We ran r²SCAN with the coupling to phonons on Zr₄Ni₃AuPb₄ [P4̄3m] and found that its Sommerfeld coefficient γ in r2SCAN is 8.99 mJ/(mol K²).